Simulation summary

- AuPdAg2Cl8 (space group P-1, No. 2): hybrid DFT (HSE06) calculated energy band gap 0.00 eV